At the r2SCAN meta-GGA level, La2Au4Ge3Bi (P-4m2) shows an electrons per atom (filled shells, Bi 6p) of 3.3 and a band centre from the Fermi level (filled shells, Bi 6p) of -3.63 eV.
According to r2SCAN+rVV10, Cs2Te2 (P-62m) has an electrons per atom (filled shells, Cs 5p) of 6.0, a band centre from the valence band top (filled shells, Cs 5p) of -8.61 eV, an electrons per atom (filled shells, Te 5s) of 1.8, a band centre from the valence band top (filled shells, Te 5s) of -10.10 eV, an electrons per atom (filled shells, Te 5p) of 4.8 and a band centre from the valence band top (filled shells, Te 5p) of -1.39 eV.
According to r2SCAN meta-GGA, Ca2FeAlAsO3 (P4/nmm, no. 129) has an electrons per atom (filled shells, As 4p) of 4.3, a band centre from the Fermi level (filled shells, As 4p) of -3.63 eV, an electrons per atom (filled shells, O 2p) of 5.3 and a band centre from the Fermi level (filled shells, O 2p) of -4.77 eV.
According to r2SCAN meta-GGA, ScZrRuZn (F-43m, no. 216) has an electrons per atom (filled shells, Sc 3d) of 1.9, a band centre from the Fermi level (filled shells, Sc 3d) of -2.06 eV, an electrons per atom (filled shells, Zr 4d) of 3.2, a band centre from the Fermi level (filled shells, Zr 4d) of -2.18 eV, an electrons per atom (filled shells, Ru 4d) of 7.5 and a band centre from the Fermi level (filled shells, Ru 4d) of -2.35 eV.
According to r2SCAN meta-GGA, Ti2NiIr2AgAl2 (P-4m2) has an electrons per atom (filled shells, Ag 4d) of 9.7, a band centre from the Fermi level (filled shells, Ag 4d) of -6.08 eV, an electrons per atom (filled shells, Al 3p) of 2.6 and a band centre from the Fermi level (filled shells, Al 3p) of -4.04 eV.
According to r2SCAN meta-GGA, La2PdCu3Ge4 (P-4m2, no. 115) has an electrons per atom (filled shells, Cu 3d) of 9.7, a band centre from the Fermi level (filled shells, Cu 3d) of -3.43 eV, an electrons per atom (filled shells, Ge 4s) of 1.5, a band centre from the Fermi level (filled shells, Ge 4s) of -8.61 eV, an electrons per atom (filled shells, Ge 4p) of 3.0 and a band centre from the Fermi level (filled shells, Ge 4p) of -2.99 eV.
At the r2SCAN meta-GGA level, Ba2MgIrO6 (Fm-3m, no. 225) shows an electrons per atom (filled shells, Ba 5p) of 5.9, a band centre from the valence band top (filled shells, Ba 5p) of -10.91 eV, an electrons per atom (filled shells, Ir 5d) of 6.1, a band centre from the valence band top (filled shells, Ir 5d) of -5.12 eV, an electrons per atom (filled shells, O 2p) of 5.1 and a band centre from the valence band top (filled shells, O 2p) of -2.79 eV.
At the r2SCAN meta-GGA level, Na6CdGe2 (C2/m) shows an electrons per atom (filled shells, Cd 4d) of 9.9, a band centre from the Fermi level (filled shells, Cd 4d) of -9.33 eV, an electrons per atom (filled shells, Ge 4s) of 1.7, a band centre from the Fermi level (filled shells, Ge 4s) of -7.74 eV, an electrons per atom (filled shells, Ge 4p) of 4.0 and a band centre from the Fermi level (filled shells, Ge 4p) of -1.42 eV.
According to r2SCAN+U, BaVWO6 (C2, no. 5) has an electrons per atom (filled shells, O 2p) of 4.9 and a band centre from the valence band top (filled shells, O 2p) of -3.65 eV.
According to r2SCAN meta-GGA, titanium(III) nitride (R3m, no. 160) has an electrons per atom (filled shells, Ti 3d) of 2.5, a band centre from the Fermi level (filled shells, Ti 3d) of -3.69 eV, an electrons per atom (filled shells, N 2p) of 4.2 and a band centre from the Fermi level (filled shells, N 2p) of -5.07 eV.
According to r2SCAN+rVV10, Si2O3(OH)2 (C2, no. 5) has an electrons per atom (filled shells, H 1s) of 0.3, a band centre from the valence band top (filled shells, H 1s) of -6.12 eV, an electrons per atom (filled shells, Si 3p) of 0.9, a band centre from the valence band top (filled shells, Si 3p) of -4.45 eV, an electrons per atom (filled shells, O 2p) of 5.2 and a band centre from the valence band top (filled shells, O 2p) of -2.65 eV.
At the r2SCAN meta-GGA level, Ir2AgSn4 (R-3m, no. 166) shows an electrons per atom (filled shells, Sn 5p) of 2.5 and a band centre from the Fermi level (filled shells, Sn 5p) of -3.56 eV.
At the r2SCAN+rVV10 level, SrAu2Bi (Fm-3m) shows an electrons per atom (filled shells, Au 5d) of 9.8, a band centre from the Fermi level (filled shells, Au 5d) of -4.29 eV, an electrons per atom (filled shells, Bi 6s) of 1.9, a band centre from the Fermi level (filled shells, Bi 6s) of -11.15 eV, an electrons per atom (filled shells, Bi 6p) of 3.8 and a band centre from the Fermi level (filled shells, Bi 6p) of -3.04 eV.
According to r2SCAN meta-GGA, La2NiAu3Al4 (P-4m2) has an electrons per atom (filled shells, La 5d) of 2.2, a band centre from the Fermi level (filled shells, La 5d) of -2.34 eV, an electrons per atom (filled shells, La 4f) of 0.2, a band centre from the Fermi level (filled shells, La 4f) of -1.89 eV, an electrons per atom (filled shells, Ni 3d) of 8.9 and a band centre from the Fermi level (filled shells, Ni 3d) of -1.63 eV.
At the r2SCAN+rVV10 level, Y6AsTe3Se2 (C2/m, no. 12) shows an electrons per atom (filled shells, Y 4d) of 2.2, an electrons per atom (filled shells, As 4s) of 1.5, a band centre from the Fermi level (filled shells, As 4s) of -11.70 eV, an electrons per atom (filled shells, As 4p) of 3.9, a band centre from the Fermi level (filled shells, As 4p) of -3.63 eV and an electrons per atom (filled shells, Te 5s) of 1.6.
According to r2SCAN meta-GGA, ScZr5P6 (C2/m, no. 12) has an electrons per atom (filled shells, Sc 3d) of 1.9, a band centre from the Fermi level (filled shells, Sc 3d) of -3.38 eV, an electrons per atom (filled shells, Zr 4d) of 3.1, an electrons per atom (filled shells, P 3p) of 3.9 and a band centre from the Fermi level (filled shells, P 3p) of -4.03 eV.